| crystal | symmetry | system | theory | result | experimental value |
|---|---|---|---|---|---|
| Ag | Fm-3m | -1.5% biaxial strain in the (001) plane | DFT (LDA) | calculated E_gap 0.00 eV | unstrained Ag (Fm-3m): band gap 0 eV (a metal, no gap) |
| FeNiSi | #62 | - | DFT-PBE | largest atom-resolved magnetic moment 1.70 μB; saturation magnetisation μ_0M_s 0.59 T; abs((N_↑ − N_↓)/(N_↑ + N_↓)) at E_F 67 %; energy change from FM to the most stable non-FM ordering 42.1 meV per magnetic atom | - |
| InS | #194 | nanosheet, N = 3 layers | PBE+D3(BJ) | cleavage energy 0.30 J/m² | - |
| CaBi₂S₄ | #166 | - | r²SCAN+rVV10 | formation enthalpy -1.00 eV per atom | - |